Compound; Symmetry; Case; Functional; Remark; Result
Hf-Zr-Co compound Hf3ZrCo2; Pmc21; -; r²SCAN; -; enthalpy of formation -0.21 eV per atom
W-Ni-Rh compound WNi2Rh6; C2/m; -; r²SCAN; -; magnetic moment 0.15 Bohr magnetons per atom
Sc-Rh-Pd compound Sc3RhPd2; P4/mmm; -; r²SCAN; -; "volume-normalised absorption cross-section of a small spherical particle in water over 400–700 nm 27 μm²/μm³; volume-normalised absorption cross-section of a small spherical particle in water over 700–1350 nm 7.2 μm²/μm³"
La8PbGe5 (lanthanum lead germanide); I-4; -; r²SCAN; -; enthalpy of formation -0.94 eV per atom
TiAu2Al; P4/mmm; (110) surface, 6.5 Å film; PBEsol+SOC; -; "largest on-site spin moment 0.807 Bohr magnetons; largest magnitude of the atomic orbital moment μ_L 0.034 Bohr magnetons"
Zn2TeSe; I-42d; N_Te center, at the defect's most favorable μ limit; r2SCAN+rVV10 with HSE06 band edges; -; "defect formation energy of the 0 charge state for E_F at the valence band edge 2.74 eV; defect formation energy of the -1 charge state for E_F at the valence band edge 2.80 eV"
CuPt2RhO6 (copper platinum rhodium oxide); Cmmm; -; r2SCAN+U; -; "absorptive part of the interband relative permittivity at 0.5 eV 1.9; absorptive part of the interband relative permittivity at 0.75 eV 1.4; absorptive part of the interband relative permittivity at 1 eV 2.1; absorptive part of the interband relative permittivity at 1.25 eV 5.7; absorptive part of the interband relative permittivity at 1.5 eV 6.7; absorptive part of the interband relative permittivity at 2 eV 6.6"
Hf3ZrMo2Si4 (hafnium zirconium molybdenum silicide); Amm2; -; r2SCAN+SOC; -; "density of electronic states g(E) within roughly 0.4 eV on either side of the Fermi level 0.330 states/eV per atom; mixing energy relative to Hf2MoSi2 and Zr2MoSi2 in the P4/mbm structure 0.765 meV per atom"
LaNi9Si4 (lanthanum nickel silicide); I4/mcm; -; r²SCAN; -; "bare Drude plasma energy 3.01 eV; minimum Drude plasma frequency over polarization directions 2.65 eV; energy of the lowest plasmon mode 16.58 eV; plasmonic figure of merit −ε′/ε″ at 633 nm 0.13; absorptance averaged over the solar spectrum in the opaque limit 39 %; luminous transmittance T_lum for a 10 nm thin film 32 %"
Cu5WSi4 (copper tungsten silicide); P4/mmm; -; HSE; doubtful: the cell is unstable against strain in DFT; "C11 127.4 GPa; C12 181.5 GPa; C13 97.57 GPa; C33 234.1 GPa; C44 17.74 GPa"
Ba2AlTe4 (barium aluminum telluride); P21/m; -; GAM; -; density of electronic states g(E) within roughly 0.4 eV on either side of the Fermi level 0.114 states/eV per atom
YMgAlSe4 (yttrium magnesium aluminum selenide); Imma; -; r2SCAN+rVV10; -; "E_hull 58 meV per atom; E_coh per atom 4.47 eV per atom; crystallographic density D_x 4.40 g/cm3"
Rb2BaMgF6; P21/c; -; r²SCAN; -; E(VB) − E(VB−1) 0.00 eV
beta-NaVO3; Pnma; -; r²SCAN; -; "B/G ratio 1.58; longitudinal wave velocity 4.76 km s⁻¹; shear-wave speed c_s 2.79 km s⁻¹; Debye-averaged speed of sound 3.09 km s⁻¹; θ_D 385 K; κ_min 1.0 W/(m·K)"
Ru5Ni2Si2Ge2; P3m1; -; GGA-PBEsol; -; density of electronic states g(E) within roughly 0.4 eV on either side of the Fermi level 0.797 states/eV per atom
Mn3Pt; P-4m2; -; r²SCAN; -; Fermi-level density of states 0.59 per eV per atom
CuZn2O3 (copper zinc oxide); P2/m; -; r²SCAN; -; calculated smallest valence-to-conduction band separation at the same k-point 0.62 eV
Ti8Ga5N4 (titanium gallium nitride); P-6m2; (0001) surface; GGA-PBEsol; -; E_vac − E_F 4.21 eV
C20H16Cd2N10O16; P-1; -; r2SCAN+rVV10; -; "distance between the nearest oxygen and hydrogen atoms 0.97 angstrom; distance between the nearest carbon and hydrogen atoms 1.08 angstrom; distance between the nearest oxygen and nitrogen atoms 1.23 angstrom; distance between the nearest carbon and oxygen atoms 1.25 angstrom; distance between the nearest carbon and nitrogen atoms 1.32 angstrom; nearest-neighbour C–C distance 1.38 angstrom"
CdPd3O4 (cadmium palladium oxide); Pm-3n; neutral Cd_i center, cell size N_atoms = 32; HSE; -; density of electronic states g(E) within roughly 0.4 eV on either side of the Fermi level 0.033 states/eV per atom
Sc-Zn-Al compound Sc2ZnAl3; R-3m; biaxially strained by +1.5% in the (0001) plane; r²SCAN; -; lowest Γ-point phonon frequency excluding acoustic modes (imaginary reported as negative) 117.8 1/cm
Y2Zn5Si; Cmcm; -; r²SCAN; -; maximum ρλ over the transport axes 47.9 ×10⁻¹⁶ Ω m²
Cs3LaDy2Se6; C2/m; -; r2SCAN+rVV10; -; "avg. Bader charge (Cs) 0.77 e; avg. Bader charge (La) 1.86 e; avg. Bader charge (Dy) 1.90 e; avg. Bader charge (Se) -1.33 e"
Hf-Ru-Pd compound Hf3RuPd2; P4/mmm; -; GGA-PBEsol; -; "density of electronic states g(E) within roughly 0.2 eV on either side of the Fermi level 0.679 states/eV per atom; Voigt–Reuss–Hill shear modulus 51.36 GPa; modulus of elasticity (Hill average) 140.6 GPa; C11 234.2 GPa; C12 147.4 GPa; C13 149.7 GPa"
monoclinic Zn3Mo2O9 (001)/hexagonal CdSe (11-20) interface; -; -; r2SCAN+rVV10 with HSE06 band edges; -; "VBO (film − the substrate) -1.32 eV; CBO (film − the substrate) 1.63 eV"
In4AlGaP2As4; Cm; biaxially strained by -1.5% in the (001) plane; r²SCAN; -; lowest Γ-point phonon frequency excluding acoustic modes (imaginary reported as negative) 44.43 1/cm
CaLa4S5 (calcium lanthanum sulfide); I4/m; -; r2SCAN+rVV10; metallic, and in good metals electrons carry most of the heat; "B/G ratio 1.88; longitudinal wave velocity 5.27 km s⁻¹; shear-wave speed c_s 2.94 km s⁻¹; Debye-averaged speed of sound 3.27 km s⁻¹; θ_D 334 K; κ_min 0.73 W/(m·K)"
a-Hf0.7Ga0.3O1.35N0.34/4H-SiC interface; -; -; r2SCAN with hybrid band edges; a learned potential made the glass; valence band offset (VBO, barrier for holes from the semiconductor into the insulator) 1.193 eV
Zr-Cd-Ga compound Zr4CdGa; I422; -; r²SCAN; without LO-TO splitting; ω_max(Γ) 245 1/cm
Ba2Zn2Sb2O; P63/mmc; -; r2SCAN+rVV10; without LO-TO splitting; ω_max(Γ) 517 1/cm
pyrite-type platinum pernitride; -; biaxially strained by +1.6% in the (001) plane; r2SCAN+D3(BJ)+SOC; -; atomic volume 9.5 Å³ per atom
Y-Al compound Y5Al3; I4/mcm; -; r²SCAN; -; "avg. Bader charge (Y) 1.26 e; avg. Bader charge (Al) -2.10 e"